DFT results

Task: estimate the DFT (r2SCAN) result for the (001) surface of LuRh2B2 (I4/mmm).
Answer: electron work function 1.84 eV

Task: estimate the DFT (r2SCAN) result for the (110) surface of MgPtNbO6 (P42nm) (3 O termination above Mg2Pt2Nb2O6).
Answer: electron work function 6.94 eV

Q: What does DFT (PBEsol) give for the (11-20) surface of SrAuAg2 (R3m) (film thickness 9.3 Å)?
A: The electron work function is 3.81 eV.

Task: estimate the DFT (r2SCAN) result for the (10-14) surface of Ti4N3 (R-3m).
Answer: electron work function 3.07 eV

Q: What does DFT (r2SCAN) give for the (100) surface of ScPd2In4 (P4/mmm) (PdIn2 termination above ScPdIn2)?
A: The electron work function is 4.36 eV.

Q: What does DFT (PBEsol) give for the (11-20) surface of BaSc2S3 (P-3m1) (film thickness 3.8 Å)?
A: The electron work function is 2.37 eV.

Q: What does DFT (r2SCAN) give for the (01-18) surface of ordered Hf0.25Zr0.75N (R-3m)?
A: The electron work function is 2.14 eV.

Task: estimate the DFT (r2SCAN) result for the (100) surface of MgCuAs (P4/nmm) (ending in half a plane of MgCuAs over MgCuAs).
Answer: electron work function 3.79 eV

Task: estimate the DFT (r2SCAN) result for the (001) surface of La3Ni2In3 (C2/m) (La termination above Ni).
Answer: electron work function 2.18 eV

Task: estimate the DFT (r2SCAN) result for the (10-12) surface of Tb5NiPb3 (P63/mcm) (spin-restricted).
Answer: electron work function 3.47 eV

Task: estimate the DFT (r2SCAN) result for the (100) surface of Hf8Si (I4/mmm) (film thickness 9.3 Å).
Answer: electron work function 3.62 eV

Task: estimate the BEEF-vdW result for the (001) surface of Ag4Al7 (C2/m) (film thickness 6.6 Å).
Answer: electron work function 4.30 eV

Task: estimate the DFT (r2SCAN) result for the (001) surface of TaV2C (Cmcm) (V termination above V).
Answer: electron work function 4.01 eV

Q: What does DFT (r2SCAN) give for the (11-20) surface of CuSi64 (R-3m) (ending in 16 Si over 16 Si and CuSi16)?
A: The electron work function is 4.87 eV.

Task: estimate the hybrid DFT (HSE06) result for the (001) surface of Pd2B (Pnnm) (7.8 Å film).
Answer: electron work function 4.97 eV

Q: What does r²SCAN+rVV10 give for the (310) surface of Ta5W (C2/m)?
A: The electron work function is 4.94 eV.

Q: What does DFT (r2SCAN) give for the (101) surface of Gd2ReMnB4 (P21/m)?
A: The electron work function is 2.76 eV.

Q: What does DFT (r2SCAN) give for the (011) surface of ordered Ba0.5Sr0.5Ag (Amm2) (half a layer of Sr termination above Ag)?
A: The electron work function is 2.75 eV.

Q: What does DFT (r2SCAN) give for the (010) surface of 6-MnP4 (half a layer of P termination above P)?
A: The electron work function is 4.94 eV.

Task: estimate the DFT (r2SCAN) result for the (0001) surface of Ag3NSeO3 (R3c) (half a layer of Ag termination above 3 O).
Answer: electron work function 5.94 eV

Task: estimate the TM result for a 2D sheet of CaGe2P2 (R-3m) (2L) (remark: doubtful).
Answer: electron work function 3.89 eV

Q: What does DFT (r2SCAN) give for the (0001) surface of Sc4IrZnGa2 (R-3m) (Sc termination above Ga)?
A: The electron work function is 2.77 eV.

Q: What does DFT (r2SCAN) give for the (30-32) surface of Ni2As (P-62m) (spin-restricted)?
A: The electron work function is 4.76 eV.

Task: estimate the DFT (r2SCAN) result for the (10-11) surface of μ-Mo6Co7 (Mo termination above Co).
Answer: electron work function 4.38 eV